Calculated properties

Formula	Theory	Remark	Result
non-crystalline indium zinc tin oxide (In₀.₇₈Zn₀.₁₃Sn₀.₀₉O₁.₄₈)	r²SCAN+rVV10	a learned potential made the glass	mean Born charge (In) 3.27 e; mean Born charge (O) -2.15 e; mean Born charge (Sn) 3.97 e; mean Born charge (Zn) 2.18 e
amorphous Ge23Sb23Te54	r²SCAN+rVV10	a learned potential made the glass	mean Born charge (Ge) 2.08 e; mean Born charge (Sb) 2.87 e; mean Born charge (Te) -2.05 e
non-crystalline Al₀.₄₁B₀.₃₂Si₀.₂Zn₀.₀₇Ox	r²SCAN+rVV10	a learned potential made the glass	mean Born charge (Al) 2.72 e; mean Born charge (B) 2.14 e; mean Born charge (O) -1.66 e; mean Born charge (Si) 3.18 e; mean Born charge (Zn) 2.07 e
non-crystalline Si-Sr-O-N (cation ratio Si:Sr = 83:17, N/(N+O) = 0.67)	r²SCAN+rVV10	a learned potential made the glass	mean Born charge (N) -2.31 e; mean Born charge (O) -1.96 e; mean Born charge (Si) 3.10 e; mean Born charge (Sr) 2.52 e
non-crystalline Al₀.₇₅Hf₀.₁Zr₀.₁Si₀.₀₅Ox	r²SCAN+rVV10	a learned potential made the glass	mean Born charge (Al) 2.84 e; mean Born charge (Hf) 4.57 e; mean Born charge (O) -1.97 e; mean Born charge (Si) 3.25 e; mean Born charge (Zr) 4.63 e
non-crystalline Ge–S (36 at.% Ge and 64 at.% S)	r²SCAN+rVV10	a learned potential made the glass	mean Born charge (Ge) 2.48 e; mean Born charge (S) -1.39 e
non-crystalline Ge–Se–S (40 at.% Ge, 26 at.% Se and 34 at.% S)	r²SCAN+rVV10	a learned potential made the glass	mean Born charge (Ge) 2.32 e; mean Born charge (S) -1.67 e; mean Born charge (Se) -1.38 e
amorphous Si90Mg10 oxynitride with 16% N	r²SCAN+rVV10	a learned potential made the glass	mean Born charge (Mg) 2.03 e; mean Born charge (N) -2.01 e; mean Born charge (O) -1.71 e; mean Born charge (Si) 3.21 e
amorphous Sn71In29 oxide	r²SCAN+rVV10	a learned potential made the glass	mean Born charge (In) 3.39 e; mean Born charge (O) -2.10 e; mean Born charge (Sn) 4.12 e
non-crystalline Si-Al-O-N (cation ratio Si:Al = 69:31, N/(N+O) = 0.4)	r²SCAN+rVV10	a learned potential made the glass	mean Born charge (Al) 2.82 e; mean Born charge (N) -2.20 e; mean Born charge (O) -1.87 e; mean Born charge (Si) 3.20 e
non-crystalline Hf₀.₅₁Al₀.₃₄La₀.₁₅Ox	r²SCAN+rVV10	a learned potential made the glass	mean Born charge (Al) 2.91 e; mean Born charge (Hf) 4.79 e; mean Born charge (La) 4.20 e; mean Born charge (O) -2.31 e
non-crystalline Al-Si-Ba-O-N (cation ratio Al:Si:Ba = 62:30:8, N/(N+O) = 0.34)	r²SCAN+rVV10	a learned potential made the glass	mean Born charge (Al) 2.68 e; mean Born charge (Ba) 2.71 e; mean Born charge (N) -2.23 e; mean Born charge (O) -1.93 e; mean Born charge (Si) 3.06 e
non-crystalline Si₀.₆₀₃C₀.₃₉₇:H (32 at.% H, 2.045 g/cm3)	r²SCAN+rVV10	a learned potential made the glass; the alloy has partly unmixed	mean Born charge (C) -2.40 e; mean Born charge (H) -0.51 e; mean Born charge (Si) 1.96 e
amorphous Si77Y18B5 oxynitride with 43% N	r²SCAN+rVV10	a learned potential made the glass	mean Born charge (B) 2.06 e; mean Born charge (N) -2.27 e; mean Born charge (O) -1.93 e; mean Born charge (Si) 3.20 e; mean Born charge (Y) 3.64 e
non-crystalline Ge–Sb–Te–S (19 at.% Ge, 36 at.% Sb, 28 at.% Te and 17 at.% S)	r²SCAN+rVV10	a learned potential made the glass	mean Born charge (Ge) 2.16 e; mean Born charge (S) -2.54 e; mean Born charge (Sb) 1.75 e; mean Born charge (Te) -1.90 e
amorphous B33Si31Ca27Al9 oxide	r²SCAN+rVV10	a learned potential made the glass	mean Born charge (Al) 2.70 e; mean Born charge (B) 2.16 e; mean Born charge (Ca) 2.36 e; mean Born charge (O) -1.67 e; mean Born charge (Si) 3.13 e
non-crystalline tin indium gallium oxide (Sn₀.₆₅In₀.₂₈Ga₀.₀₇O₁.₈₂₅)	r²SCAN+rVV10	a learned potential made the glass	mean Born charge (Ga) 3.09 e; mean Born charge (In) 3.35 e; mean Born charge (O) -2.08 e; mean Born charge (Sn) 4.08 e
non-crystalline Sn₀.₅₂Zn₀.₃₅W₀.₁₃Ox	r²SCAN+rVV10	a learned potential made the glass	mean Born charge (O) -2.09 e; mean Born charge (Sn) 4.18 e; mean Born charge (W) 5.77 e; mean Born charge (Zn) 2.30 e
non-crystalline Ge–Te–Se–S (32 at.% Ge, 24 at.% Te, 25 at.% Se and 19 at.% S)	r²SCAN+rVV10	a learned potential made the glass	mean Born charge (Ge) 2.40 e; mean Born charge (S) -1.68 e; mean Born charge (Se) -1.36 e; mean Born charge (Te) -0.45 e
non-crystalline AlPSiOx (Al:P:Si = 78:12:10)	r²SCAN+rVV10	a learned potential made the glass	mean Born charge (Al) 2.74 e; mean Born charge (O) -1.73 e; mean Born charge (P) 3.54 e; mean Born charge (Si) 3.12 e
amorphous C47Si46H7 at 2.672 g/cm³	r²SCAN+rVV10	a learned potential made the glass	mean Born charge (C) -2.53 e; mean Born charge (H) -0.32 e; mean Born charge (Si) 2.63 e
non-crystalline Al-B-O-N (cation ratio Al:B = 67:33, N/(N+O) = 0.38)	r²SCAN+rVV10	a learned potential made the glass	mean Born charge (Al) 2.75 e; mean Born charge (B) 2.05 e; mean Born charge (N) -2.15 e; mean Born charge (O) -1.90 e
non-crystalline Hf-Al-O-N (cation ratio Hf:Al = 89:11, N/(N+O) = 0.05)	r²SCAN+rVV10	a learned potential made the glass	mean Born charge (Al) 3.01 e; mean Born charge (Hf) 4.95 e; mean Born charge (N) -3.08 e; mean Born charge (O) -2.47 e
non-crystalline As–Se (11 at.% As and 89 at.% Se)	r²SCAN+rVV10	a learned potential made the glass	mean Born charge (As) 1.63 e; mean Born charge (Se) -0.19 e